r²SCAN+rVV10 predicts that NaTlHg2Cl8 in #2 has an avg. Bader vol. (Na) of 9.3 Å^3, an avg. Bader vol. (Tl) of 18.2 Å^3, an avg. Bader vol. (Hg) of 21.6 Å^3 and an avg. Bader vol. (Cl) of 31.0 Å^3. r2SCAN meta-GGA gives Cs3KAuCl3 in P4/mmm a V/N of 41.9 Å³/atom.